Simulation summary

MgBe2As2 (P-3m1, #164) / r2SCANh / total magnetic moment: 0.00 μB/formula unit
Ag2WS4 (silver tungsten sulfide) (P-42c, #112) / DFT (r2SCAN) / total magnetic moment: 0.00 μB/formula unit
Ba2FeRuO6 (C2/m, #12) / PBE+U / total magnetic moment: 0.00 μB/formula unit
phe-beryllium phosphorus nitride / hybrid DFT (HSE06) / total magnetic moment: 0.00 μB/formula unit
Ru3P4 (Pnma, #62) / r2SCAN+rVV10 / total magnetic moment: 0.00 μB/formula unit
Gd(OH)2Cl·H2O (C2/m) / r2SCAN+rVV10 / total magnetic moment: 0.00 μB/formula unit
LiSc3S4 (C2/m, #12) / DFT (r2SCAN) / total magnetic moment: 0.00 μB/formula unit
Li2ZnO2 (P4_2/nmc, #137) / r2SCAN+rVV10 / total magnetic moment: 0.00 μB/formula unit
Cr2Fe (Fmmm, #69) / SCAN+rVV10 (remark: other calculations of this phase find no net moment) / total magnetic moment: 2.03 μB/formula unit
Sr4Ta3VO12 (P4/mnc) / DFT (r2SCAN) / total magnetic moment: 2.0 μB/formula unit
Mg3Ni4O8 (R-3m, #166) / PBE+U / total magnetic moment: 0.00 μB/formula unit
ZnGa2SiAs4 (I-42m, #121) / DFT (r2SCAN) / total magnetic moment: 0.00 μB/formula unit
FeSi-type cobalt monogermanide / DFT (r2SCAN) / total magnetic moment: 0.00 μB/formula unit
Bi4Se2S (R-3m) / r2SCAN+D4 / total magnetic moment: 0.00 μB/formula unit
KNi2F6 (C2/c) / PBE+U / total magnetic moment: 0.00 μB/formula unit
FeAl2Ge (I4mm, #107) / DFT (r2SCAN) / total magnetic moment: 0.00 μB/formula unit